| Formula | Space group | Method | Remark | Bulk modulus B0 [GPa] |
|---|---|---|---|---|
| SnHgS2 | #166 | LDA | doubtful: it relaxed to a cell whose proportions differ from the given one's by over 8% | 36 |
| YPdMn | #51 | PET-OMat-S (machine-learned potential) | not the ground state; doubtful: it relaxed to a cell whose proportions differ from the given one's by over 8% | 72 |
| ZnInAlSe4 | I-4 | r2SCAN+rVV10 | - | 42 |
| TaNbAs2 | Pc | r2SCAN | - | 180 |
| Sm3MnGaS7 | #173 | r2SCAN | - | 63 |
| Cu2HfTe2S | #12 | r2SCAN | - | 50 |
| LaPTe | Pnma | r2SCAN+rVV10 | - | 54 |
| Sn2SeS | #11 | r2SCAN+rVV10 | - | 32 |
| TiFeAs | #189 | r2SCAN | - | 154 |
| Nb3V8Au | P3m1 | r2SCAN | - | 178 |
| Ca2MgPd4Sb3 | #115 | r2SCAN | - | 83 |
| C12H16I3KMnO15 | #1 | r2SCAN+U+rVV10 | - | 22 |